First-principles data

WC run on Pb3SrO4 [Pm-3m] (remark: doubtful: it includes the strain energy of another functional's geometry) finished: energy of mixing from SrO and PbO in the Fm-3m structure = -31.96 meV/atom